Simulation summary

Calculations on NaRh(SO4)2 (C2/m) with r2SCAN+rVV10 yield a volume of 12 Å³ per atom.
Calculations on C8H24MnN2Se10Sn4 (I-4) with r2SCAN+rVV10 yield a volume of 15 Å³ per atom.
Calculations on Ag5In3 (C2/c) with r2SCAN yield a volume of 19 Å³ per atom.
With HSE06, we obtain for Ca5NbO6 (C2/m) a volume of 13 Å³ per atom.